rock-salt vanadium carbide in Fm-3m by r2SCAN → cell volume V (8 atoms) 71.38 Å³
La<sub>4</sub>Cu<sub>2</sub>AuGe in Pmm2 by r2SCAN → unit-cell volume (Z = 1) 211.4 Å³
CaSi4 in Fmmm by PBE → cell volume V 374.7 Å³, number of atoms in the cell 20, volume per atom 18.73 Å³
Ge<sub>2</sub>CdS<sub>2</sub>Te in P3m1 by HSEsol+SOC → cell volume (6 atoms) 132.0 Å³
cubic perovskite TlMnCl3 in Pm-3m by LAK → volume of the conventional unit cell (Z = 1) 129.3 Å³
CdHgTe<sub>2</sub> in R3m by LDA → unit cell volume (hexagonal axes) 395.0 Å³, number of formula units Z 3
Nb<sub>4</sub>WAl in C2/m by r2SCAN → cell volume (12 atoms) 208.8 Å³, volume per atom 17.40 Å³
TiCl<sub>3</sub> (titanium trichloride) in C2/m by r²SCAN+rVV10 → unit cell volume 370.7 Å³, number of formula units Z 4
BeSe (beryllium selenide) in P-3m1 by r²SCAN+D3(BJ) → unit cell volume 73.06 Å³, number of atoms in the cell 4
Hf6MnZn5 in Immm by r2SCAN → unit cell volume 415.5 Å³, number of formula units Z 2, volume per atom 17.31 Å³
PtPdGeSi in Cc by PET-OMAD-S (machine-learned potential) → cell volume 491.1 Å³, number of atoms in the cell 32
Y<sub>2</sub>Pt<sub>3</sub>Ge<sub>3</sub>Si<sub>2</sub> in C2 by r2SCAN → unit cell volume 717.6 Å³, number of atoms in the cell 40
Ni2GeSi in P21/m by PBEsol → volume of the conventional unit cell 99.63 Å³, number of formula units Z 2, volume per atom 12.45 Å³
Pt in Fm-3m by rSCAN → volume of the unit cell 61.33 Å³, number of atoms in the cell 4, volume per atom 15.33 Å³
Te<sub>2</sub>Se in Cmcm by r²SCAN+D3(BJ) → volume of the unit cell (12 atoms) 375.8 Å³
PtTe2 in P-3m1 by PET-MAD-S 1.6 (machine-learned potential) (remark: doubtful: it relaxed to a cell whose proportions differ from the given one's by over 8%) → cell volume 79.61 Å³, number of atoms in the cell 3, volume per atom 26.54 Å³
Mg<sub>3</sub>SbAs in C2/m by r2SCAN → unit cell volume (Z = 4) 474.9 Å³
YbGa2 in Imma by r2SCAN → cell volume V 240.2 Å³, number of atoms in the cell 12
CdHgS<sub>2</sub> in P-4m2 by PET-OMAD-S (machine-learned potential) → unit cell volume 100.1 Å³, number of formula units Z 1
Ta<sub>2</sub>PtCu<sub>3</sub> in R-3m by PET-OMat-S (machine-learned potential) → unit-cell volume (hexagonal axes, Z = 3) 260.1 Å³
AgTlO<sub>2</sub> in R-3m by SevenNet-0 (machine-learned potential) → unit-cell volume (hexagonal axes, 12 atoms) 205.2 Å³
rammelsbergite (nickel diarsenide) by PBEsol → conventional cell volume 95.70 Å³, number of atoms in the cell 6
SrSiB<sub>2</sub>O<sub>6</sub> in Ama2 by PBE → unit cell volume (40 atoms) 445.2 Å³
Mg<sub>3</sub>CrO<sub>6</sub> in R3 by PBEsol → volume of the conventional unit cell (hexagonal axes) 298.4 Å³, number of formula units Z 3